Calculations on the (100) surface of GaAl2PSb2 (Imm2) (8.4 Å film) with DFT (r2SCAN) yield a surface electron affinity of 4.04 eV.
With hybrid DFT (HSE06), we obtain for ordered Mg0.5Zn0.5S(112) surface (P-4m2) (MgZnS2 termination above MgZnS2, from the bulk band edges) a surface electron affinity of 3.18 eV.
Calculations on the (101) surface of Ba4Zr3TiO12 (P4/mmm) (ending in O (out of ZrO2) over Ba (out of BaO), O (out of TiO2), Ba (out of BaO) and ZrO2, from the bulk band edges) with DFT (r2SCAN) yield a surface electron affinity of 2.22 eV.
Calculations on the (110) surface of WSi2O6 (C2/c) (ending in O over WO, from the bulk band edges) with r2SCAN+U yield a surface electron affinity of 3.52 eV.
Calculations on a neutral cobalt vacancy (V_Co) in a sheet of CoAlCl6 (32-site supercell) with HISS yield an electron affinity of 8.03 eV.
With hybrid DFT (HSE06), we obtain for ordered CdTe0.75Se0.25(010) surface (Pmm2) (CdTe termination above CdTe and CdTe, from the bulk band edges) a surface electron affinity of 4.35 eV.
Calculations on In2SnBr2I2(001) surface (C2/m) (film thickness 15.0 Å) with hybrid DFT (HSE06) yield a surface electron affinity of 3.02 eV.
With DFT (r2SCAN), we obtain for ordered Ga0.75Al0.25P(100) surface (P-43m) (half a plane of Ga termination above 2 P, from the bulk band edges) a surface electron affinity of 3.35 eV.
With hybrid DFT (HSE06), we obtain for Au3TaTe4(100) surface (P-43m) (half a plane of Au termination above 2 Te, from the bulk band edges) a surface electron affinity of 2.91 eV.
Calculations on HgF2(110) surface (Fm-3m) (HgF2 termination above HgF2, from the bulk band edges) with hybrid DFT (HSE06) yield a surface electron affinity of 5.68 eV.
With hybrid DFT (HSE06), we obtain for LaCoB3O7(021) surface (Cmme) (BO3 termination above B, from the bulk band edges) a surface electron affinity of 2.40 eV.
Calculations on the (100) surface of YSc2N3 (Cmcm) (5.7 Å film) with DFT (PBEsol) yield a surface electron affinity of 2.37 eV.